Computed values

Q: What does DFT (r2SCAN) give for the (11-20) surface of Sr3Ga3SbSi2O14 in P321 (ending in 2 Sr over 2 O and, on the other side, ending in Ga over 2 O)?
A: The surface energy γ̄ (mean of top and bottom surfaces) is 1.57 J/m² and the isotropic part of the mean tensile surface stress is -0.1 N/m.

Q: What does DFT (r2SCAN) give for cubic Ga<sub>3</sub>Li<sub>4</sub>Si<sub>3</sub>O<sub>12</sub>Br in P-43n?
A: The largest longitudinal component of the piezoelectric stress tensor in any direction is 0.20 C/m2, the maximum longitudinal piezoelectric strain constant is 2.5 pC/N, the largest shear piezoelectric strain coefficient is 4.3 pC/N, the abs(d<sub>h</sub>) is 0.0 pC/N, the largest longitudinal piezoelectric voltage constant is 51.3 mV m/N and the (k_t²)_max is 0.7 %.

Task: estimate the DFT (r2SCAN) result for YZrRh in Pmmn.
Answer: spectral reflectance R(λ) at 450 nm 49 %, spectral reflectance R(λ) at 550 nm 49 %, spectral reflectance R(λ) at 633 nm 59 % and spectral reflectance R(λ) at 650 nm 59 %

Task: estimate the hybrid DFT (HSE06) result for CuMgPtSb in F-43m.
Answer: theoretical band gap E<sub>g</sub> 0.00 eV